DFT results

## orthorhombic ZrPdPt4 in Cmcm
r²SCAN results
interband ε2 (0.5 eV): 92
interband ε2 (0.75 eV): 60
interband ε2 (1 eV): 46
interband ε2 (1.25 eV): 38
interband ε2 (1.5 eV): 33
interband ε2 (2 eV): 25

## rhombohedral BaLaS2 in R-3m
r²SCAN+rVV10 results
interband ε2 (3 eV): 0.36
interband ε2 (5 eV): 4.7

## B2 ScMg in Pm-3m
r²SCAN results
interband ε2 (3 eV): 6.9
interband ε2 (5 eV): 6.2

## orthorhombic Hf5Fe6Al in Immm
r²SCAN results
interband ε2 (3 eV): 21
interband ε2 (5 eV): 14

## monoclinic PdGa3Sn in P21/m
r²SCAN results
interband ε2 (0.5 eV): 104
interband ε2 (0.75 eV): 78
interband ε2 (1 eV): 75
interband ε2 (1.25 eV): 58
interband ε2 (1.5 eV): 51
interband ε2 (2 eV): 36

## tetragonal Pt2NiSn in P4/mmm
r²SCAN results
interband ε2 (0.5 eV): 26
interband ε2 (0.75 eV): 30
interband ε2 (1 eV): 37
interband ε2 (1.25 eV): 43
interband ε2 (1.5 eV): 49
interband ε2 (2 eV): 42

## tetragonal V2MoRh in P4/mmm
r²SCAN results
interband ε2 (0.5 eV): 76
interband ε2 (0.75 eV): 83
interband ε2 (1 eV): 51
interband ε2 (1.25 eV): 43
interband ε2 (1.5 eV): 57
interband ε2 (2 eV): 35

## monoclinic NaAgF5 in C2/c
r²SCAN results
interband ε2 (3 eV): 2.0
interband ε2 (5 eV): 1.5

## tetragonal BaNi8As4 in I4/m
r²SCAN results
interband ε2 (0.5 eV): 77
interband ε2 (0.75 eV): 46
interband ε2 (1 eV): 43
interband ε2 (1.25 eV): 30
interband ε2 (1.5 eV): 20
interband ε2 (2 eV): 14

## Ni4Rh4Pt in I4/mmm
r²SCAN results
interband ε2 (3 eV): 14
interband ε2 (5 eV): 5.3

## tetragonal Pd12PtIn3 in P4/mmm
r²SCAN results
interband ε2 (0.5 eV): 106
interband ε2 (0.75 eV): 74
interband ε2 (1 eV): 57
interband ε2 (1.25 eV): 35
interband ε2 (1.5 eV): 29
interband ε2 (2 eV): 18

## MgPt2Cu in Cmmm
r²SCAN results
interband ε2 (3 eV): 12
interband ε2 (5 eV): 5.9